Computed values

Task: estimate the r²SCAN+rVV10 with HSE06 band edges result for a cubic Cs2TeCl6(110)/orthorhombic Sc2Se3(001) junction.
Answer: E_v(Cs2TeCl6) - E_v(Sc2Se3) -2.44 eV and E_c(Cs2TeCl6) - E_c(Sc2Se3) -0.50 eV

Q: What does r²SCAN+U give for V3O5F3 (Cc, No. 9)?
A: The average volume of vanadium atoms by Bader partitioning is 6.8 Å3, the average volume of oxygen atoms by Bader partitioning is 12.9 Å3 and the average volume of fluorine atoms by Bader partitioning is 12.7 Å3.

Task: estimate the r2SCAN result for WMn3B4 (Pm, No. 6).
Answer: net spin moment μ_S from a spin-orbit calculation 7.18 μB per formula unit

Q: What does r²SCAN+rVV10 give for Rb3SmSb2 (Ibam)?
A: The atomic volume is 46.6 A^3/atom.

Q: What does HSE06 give for H4N2SO2 (Fdd2, No. 43)?
A: The calculated smallest direct band-gap energy E_g,dir is 7.28 eV and the calculated band gap with SOC is 7.28 eV.

Task: estimate the r2SCAN result for ordered ZnSn0.5Ge0.5N2 (Pmn21, No. 31).
Answer: net magnetic moment μ 0.00 μ_B/atom

Task: estimate the HSE06 with spin–orbit coupling result for CB electrons in BOS (P1, No. 1).
Answer: thermoelectric power at 900 K and a carrier density of 1e+18 cm⁻³ -757 μV K⁻¹, thermoelectric power at 900 K and a carrier density of 1e+19 cm⁻³ -558 μV K⁻¹, thermoelectric power at 900 K and a carrier density of 1e+20 cm⁻³ -360 μV K⁻¹ and thermoelectric power at 900 K and a carrier density of 1e+21 cm⁻³ -155 μV K⁻¹

Task: estimate the r2SCAN result for CaZnO2 (Pna21).
Answer: energy above the ground-state hull 91 meV per atom, atomization energy per atom 4.65 eV/atom and crystal density 4.04 g cm⁻³